Compound, Symmetry, Functional, Remark, Result
Pt4NiAg, P4/mmm, DFT (PBEsol), -, conventional cell volume (Z = 1) 87.05 Å³
Tl3InS3, P21/m, r2SCAN+rVV10, -, conventional cell volume (Z = 2) 371.6 Å³
rhombohedral InTe, "R3m, no. 160", SevenNet-l3i5+D3(BJ) (machine-learned potential), -, "conventional cell volume (hexagonal axes, 12 atoms) 419.3 Å³"
monoclinic SbO5P, "C2/c, no. 15", r2SCAN+rVV10, -, conventional cell volume 344.1 Å³; number of atoms in the cell 28
hexagonal Co3Mg2O8, "P63mc, no. 186", r2SCAN+U, -, conventional cell volume 255.1 Å³; number of atoms in the cell 26
In2Ga2SeTe3, Fmm2, DFT (PBEsol), -, conventional cell volume 878.2 Å³; number of formula units Z 4; volume per atom 27.44 Å³
monoclinic AgCuPd, "C2/m, no. 12", r2SCAN meta-GGA, -, conventional cell volume (12 atoms) 175.0 Å³; volume per atom 14.58 Å³
tetragonal WSe3, "P4/nmm, no. 129", PET-OMAD-S (machine-learned potential), doubtful: it relaxed to a cell whose proportions differ from the given one's by over 8%, conventional cell volume (Z = 2) 258.8 Å³
monoclinic AlBO3, "P21/c, no. 14", r2SCAN0, -, conventional cell volume (40 atoms) 302.4 Å³
PtCu2, P21/m, DFT (PBEsol), -, conventional cell volume 76.55 Å³; number of atoms in the cell 6
monoclinic RuCo3Ni2Si4, "P2/m, no. 10", r2SCAN meta-GGA, -, conventional cell volume 119.1 Å³; number of formula units Z 1; volume per atom 11.91 Å³
Ti2Pd2GeSi, R3m, DFT (PBEsol), -, "conventional cell volume (hexagonal axes, 18 atoms) 299.9 Å³"
Na2Pb3S4, R-3m, r2SCAN+rVV10, -, "conventional cell volume (hexagonal axes, 27 atoms) 674.2 Å³; volume per atom 24.97 Å³"
hexagonal GaNb2B, "P63/mmc, no. 194", r2SCAN meta-GGA, -, conventional cell volume (Z = 2) 121.0 Å³
cubic SiC2N4, "Pn-3m, no. 224", r2SCAN+D4, -, conventional cell volume (Z = 2) 292.1 Å³
K2PtP2, Cmcm, DFT (PBE), -, conventional cell volume 510.2 Å³; number of formula units Z 4; volume per atom 25.51 Å³
orthorhombic AlCuCo2, "Fmmm, no. 69", EAM (force field), -, conventional cell volume (Z = 4) 200.6 Å³
orthorhombic Rh2HfSc3, "Pmc21, no. 26", r2SCAN meta-GGA, -, conventional cell volume (12 atoms) 235.2 Å³; volume per atom 19.60 Å³
rhombohedral NiPd2Ge4, "R-3m, no. 166", r2SCAN+rVV10, -, "conventional cell volume (hexagonal axes, Z = 3) 340.5 Å³"
GaP, -, PBE0, -, conventional cell volume (Z = 4) 163.0 Å³
monoclinic BaSiS3, "C2/m, no. 12", SevenNet-0+D3(BJ) (machine-learned potential), -, conventional cell volume (20 atoms) 497.8 Å³
ferroelectric LiNbO3, R3c, PET-OMat-S (machine-learned potential), -, conventional cell volume (hexagonal axes) 331.6 Å³; number of atoms in the cell 30
rhombohedral PbZnSrAs2, "R-3m, no. 166", rev-vdW-DF2, -, "conventional cell volume (hexagonal axes, Z = 6) 792.0 Å³; volume per atom 26.40 Å³"
rock-salt NaBr, "Fm-3m, no. 225", PBE+D3(BJ), -, conventional cell volume 206.9 Å³; number of formula units Z 4
rhombohedral Zn3Mg2STe4, "R3m, no. 160", PET-OMat-S (machine-learned potential), -, conventional cell volume (hexagonal axes) 885.9 Å³; number of formula units Z 3
rhombohedral SnInBr3, "R3c, no. 161", DFT (PBEsol), -, conventional cell volume (hexagonal axes) 1083 Å³; number of formula units Z 6; volume per atom 36.09 Å³
hexagonal ZrNi2Sb, "P63/mmc, no. 194", r2SCAN meta-GGA, -, conventional cell volume 126.4 Å³; number of formula units Z 2; volume per atom 15.80 Å³
monoclinic Bi8SeS5Te6, "Pm, no. 6", rev-vdW-DF2, -, conventional cell volume 608.5 Å³; number of atoms in the cell 20; volume per atom 30.42 Å³
Ag2CdGeSe4, I-4, HSE06 hybrid DFT, -, conventional cell volume 427.8 Å³; number of atoms in the cell 16
CaCdHg6S8, P-42m, MACE-MPA-0 (machine-learned potential), -, conventional cell volume (Z = 1) 441.1 Å³
cubic EuBr2, "Pa-3, no. 205", r2SCAN+rVV10, -, conventional cell volume 405.1 Å³; number of atoms in the cell 12; volume per atom 33.76 Å³
orthorhombic GaV6Ti, "Amm2, no. 38", r2SCAN+SOC, -, conventional cell volume (Z = 2) 221.5 Å³